Simulation summary

crystal & space group & system & functional & result \\
\hline
Sr$_2$Ca$_2$P$_2$O & I4/mmm, #139 & electrons & HSE06 + spin-orbit coupling & Seebeck coefficient at 600 K (doping 1e+18 per cm³) -452 μV/K; Seebeck coefficient at 600 K (doping 1e+19 per cm³) -258 μV/K; Seebeck coefficient at 600 K (doping 1e+20 per cm³) -98 μV/K \\
Sc$_4$Co$_3$Ga & P4/mmm, #123 & - & r2SCAN & calculated band gap 0.00 eV \\